Calculated properties

Compound & Symmetry & System & Theory & Remark & Result & observed \\
\hline
Ba2SeS & P4/mmm & - & PBEsol & - & density 4.761 g/cm³; mean distance to the nearest neighbour 3.228 Å; mean distance from S to its 6 nearest neighbours 3.228 Å; mean distance from Se to its 6 nearest neighbours 3.228 Å & - \\
NiAs-type nickel antimonide & - & at 10 GPa & PBEsol & - & density of states within about 0.2 eV of the Fermi level 0.442 states/eV per atom; Drude plasma energy (mean over directions) 6.640 eV; Drude plasma energy (in the basal plane) 6.847 eV; Drude plasma energy (along c) 6.204 eV; resistivity times mean free path, ρλ (mean over directions) 9.661 10⁻¹⁶ Ω m²; resistivity times mean free path, ρλ (in the basal plane) 9.356 10⁻¹⁶ Ω m² & - \\
TaDyPb2O6 & R3 & - & r²SCAN, at 0 K, by one route & - & spontaneous polarisation 62.7 μC/cm² & - \\
Ba2Pd3O4Br2 & I4/mmm & - & r2SCAN & - & volume 22.1 Å³ per atom & - \\
ZrHfSe4 & P2_1/m & - & optB88-vdW & doubtful: the gap is so narrow that the bands may be crossed or inverted & computed smallest direct gap 0.345 eV & - \\
CrB-type niobium monoboride & - & +2.25% shear strain between [010] and [001] & PBE & - & density of states within about 0.2 eV of the Fermi level 0.234 states/eV per atom; mean Fermi velocity 5.977 10⁵ m/s & - \\
Ti2NbCN2 & I4mm & - & SevenNet-l3i5 (machine-learned potential) & - & lowest optical phonon at the zone centre (negative if imaginary) 151.8 cm⁻¹ & - \\
TiRh3 & Pm-3m & - & r2SCAN & - & lowest optical phonon at the zone centre (negative if imaginary) 169.1 cm⁻¹ & - \\
Be2BaB2N4 & Amm2 & - & r2SCAN & - & energy of formation -1.19 eV per atom & - \\
CdAgTlSe2 & P3m1 & - & an optimally tuned hybrid (PBE-based) & - & tuned share of exact exchange at short range 26.7 %; spread of the Wannier function that it's tuned on 4.69 Å² & - \\
InAuTe2 & Pna2_1 & - & r²SCAN+rVV10 & - & volume 32.7 Å³ per atom & - \\
Ni10Mn5Y3 & P6mm & - & r²SCAN+rVV10 & - & volume 14.3 Å³ per atom & - \\
cubic double perovskite OsBa2NaO6 & - & - & r2SCAN & - & density 6.84 g/cm³; energy above competing phases -81 meV/atom; cohesive energy 5.24 eV/atom; states at Fermi level 0.38 per eV per atom & - \\
K2Ge3O7 & C2/c & gap: G0W0 & the Bethe-Salpeter equation (on r²SCAN's bands, from G0W0's gap) & - & computed photon energy of the first bright exciton (counted from G0W0's gap) 4.76 eV & - \\
TiAg4S4 & I-42m & - & r²SCAN+rVV10 & - & density 5.52 g/cm³; energy above competing phases 16 meV/atom; cohesive energy 3.88 eV/atom & - \\
SnTb2S5 & Pbam & - & GW (G0W0 from r²SCAN) & 4f levels left out & computed band gap 1.09 eV & - \\
SnZr2Se6 & P-31m & - & optB88-vdW & - & density 5.42 g/cm³; states at Fermi level 0.18 per eV per atom & - \\
NiPtHg4 & P4/mmm & - & r2SCAN & - & bulk modulus 93 GPa & - \\
half-Heusler PdLuSb & - & - & r²SCAN+rVV10 & - & energy of formation -1.17 eV per atom & - \\
Ti2CN & R-3m & - & anisotropic Eliashberg theory in PBEsol & - & superconducting temperature by anisotropic Eliashberg theory 1.6 K & - \\
zinc-blende GaAs & F-43m & +0.75% shear strain between [110] and [001] & mBJ+SOC & - & hole mass (harmonic mean over directions) 0.193 m_e & unstrained GaAs (zincblende, F-43m): hole mass = 0.45 m_e \\
vanadium sesquioxide (V2O3) & C2/c & - & r²SCAN+U+rVV10 & - & largest atomic moment 1.45 μB; magnetisation 0.00 T & ordered moment = 1.2 μB (monoclinic, for V, low-temperature insulating phase) \\
Fe3Li5O8 & C2 & - & r²SCAN+U & - & volume 8.7 Å³ per atom & - \\
P-gold(I) bromide & - & - & GW (G0W0 from PBE) & - & computed band gap 2.55 eV & - \\